r2SCAN+rVV10 run on C6H12Cl2GeSe2 (space group Cmc21, No. 36) finished: C44 = 7.4 GPa, C55 = 4.7 GPa, C66 = 0.2 GPa
r2SCAN run on L10 CoPt (space group P4/mmm) finished: C11 = 466 GPa, C12 = 89.5 GPa, C13 = 163 GPa, C33 = 320 GPa, C44 = 120 GPa, C66 = 38.6 GPa
r2SCAN run on Re2N (space group P63/mmc, No. 194) finished: C11 = 681 GPa, C12 = 222 GPa, C13 = 296 GPa, C33 = 830 GPa, C44 = 185 GPa
r2SCAN run on Ni3GeB (space group P63/mmc, No. 194) finished: C11 = 272 GPa, C12 = 155 GPa, C13 = 162 GPa, C33 = 344 GPa, C44 = 108 GPa
r2SCAN run on RhMg4 (space group I4/m, No. 87) finished: C16 = 23.6 GPa
r2SCAN run on Zr3RhPtAuZn3 (space group P-6) finished: C11 = 232 GPa, C12 = 113 GPa, C13 = 123 GPa, C33 = 172 GPa, C44 = 68.2 GPa
r2SCAN run on Co2Mg5Y4 (space group P2/m, No. 10) finished: C44 = 24.5 GPa, C55 = 14.8 GPa, C66 = 12.6 GPa, C15 = -4.8 GPa, C25 = 5.5 GPa, C35 = 4.7 GPa
r2SCAN+rVV10 run on C16H20CaO12P2 (space group P-1, No. 2) finished: C45 = 1.0 GPa, C46 = -0.5 GPa, C56 = 0.5 GPa
r2SCAN+rVV10 run on C14H15BrN2O (space group P21, No. 4) finished: C11 = 14.8 GPa, C12 = 4.6 GPa, C13 = 6.5 GPa, C22 = 21.3 GPa, C23 = 8.5 GPa, C33 = 20.6 GPa
r2SCAN+rVV10 run on ZnBaOTe (space group P63mc, No. 186) finished: C11 = 89.1 GPa, C12 = 51.1 GPa, C13 = 31.2 GPa, C33 = 65.6 GPa, C44 = 21.2 GPa
r2SCAN+rVV10 run on Ba8PtO2 (space group C2/m) finished: C46 = 0.0 GPa
r2SCAN+U run on beta-Mn2V2O7 (space group C2/m) finished: C46 = 2.3 GPa
r2SCAN+rVV10 run on Bi2Sn3Ba2 (space group C2/m, No. 12) finished: C44 = 10.0 GPa, C55 = 10.5 GPa, C66 = 1.5 GPa, C15 = -11.8 GPa, C25 = 3.6 GPa, C35 = -2.7 GPa
r2SCAN+U+rVV10 run on V2Te2O7F2 (space group P-1, No. 2) finished: C11 = 146 GPa, C12 = 24.5 GPa, C13 = 27.1 GPa, C22 = 60.3 GPa, C23 = 28.8 GPa, C33 = 155 GPa
r2SCAN run on Mg2PO4Cl (space group Pna21, No. 33) finished: C44 = 45.6 GPa, C55 = 38.2 GPa, C66 = 26.1 GPa
r2SCAN+rVV10 run on TaP2Se6 (space group R3, No. 146) finished: C11 = 64.0 GPa, C12 = 11.4 GPa, C13 = 2.8 GPa, C33 = 31.1 GPa, C44 = 10.3 GPa, C14 = 0.3 GPa
r2SCAN run on Cu2Ge (space group P4/nmm, No. 129) finished: C11 = 153 GPa, C12 = 100 GPa, C13 = 94.4 GPa, C33 = 231 GPa, C44 = 15.0 GPa, C66 = 45.5 GPa
r2SCAN+rVV10 run on C3H4CdIN3S (space group P21/c, No. 14) finished: C46 = 1.4 GPa
r2SCAN run on Ga4AgPdY2 (space group Amm2, No. 38) finished: C11 = 158 GPa, C12 = 77.0 GPa, C13 = 47.9 GPa, C22 = 176 GPa, C23 = 54.0 GPa, C33 = 186 GPa
r2SCAN run on InAu4Sc (space group C2/m, No. 12) finished: C44 = 46.9 GPa, C55 = 31.8 GPa, C66 = 45.9 GPa, C15 = 12.9 GPa, C25 = -3.8 GPa, C35 = 16.3 GPa
r2SCAN+rVV10 run on C15H26Br2N2Zn (space group P1) finished: C44 = 6.9 GPa, C55 = 8.0 GPa, C66 = 5.4 GPa, C14 = 2.1 GPa, C15 = 0.4 GPa, C16 = 3.6 GPa
r2SCAN run on Co4Y3B4N3 (space group I4/mmm, No. 139) finished: C11 = 341 GPa, C12 = 165 GPa, C13 = 139 GPa, C33 = 372 GPa, C44 = 109 GPa, C66 = 166 GPa
r2SCAN+rVV10 and r2SCAN run on orthorhombic Ga2Se3 (space group Imm2) finished: C11 = 101 GPa, C12 = 6.5 GPa, C13 = 22.8 GPa, C22 = 80.1 GPa, C23 = 25.2 GPa, C33 = 53.0 GPa
r2SCAN run on γ-Er2Si2O7 finished: C46 = -33.4 GPa
r2SCAN+rVV10 run on Bi2SnSb (space group R-3m, No. 166) finished: C11 = 87.8 GPa, C12 = 31.7 GPa, C13 = 48.9 GPa, C33 = 70.9 GPa, C44 = 44.7 GPa, C14 = 23.6 GPa
r2SCAN run on Nb9Te8 (space group P1, No. 1) finished: C24 = 11.3 GPa, C35 = -3.0 GPa
r2SCAN run on IrRu5Cr2 (space group Amm2, No. 38) finished: C44 = 166 GPa, C55 = 144 GPa, C66 = 137 GPa
r2SCAN+rVV10 run on Sb3SeS3 (space group P-1, No. 2) finished: C45 = 3.2 GPa, C46 = -0.8 GPa, C56 = 0.9 GPa
r2SCAN+U run on NiCu2O3 (space group Pmmn, No. 59) finished: C44 = 40.2 GPa, C55 = 53.5 GPa, C66 = 85.7 GPa
r2SCAN run on GeSi (space group Pmma, No. 51) finished: C11 = 177 GPa, C12 = 24.7 GPa, C13 = 52.0 GPa, C22 = 177 GPa, C23 = 52.8 GPa, C33 = 147 GPa
r2SCAN run on Ga4SrO7 (space group Pmn21, No. 31) finished: C44 = 24.9 GPa, C55 = 30.0 GPa, C66 = 15.1 GPa
r2SCAN run on V4Co2N (space group Fd-3m) finished: C11 = 408 GPa, C12 = 156 GPa, C44 = 121 GPa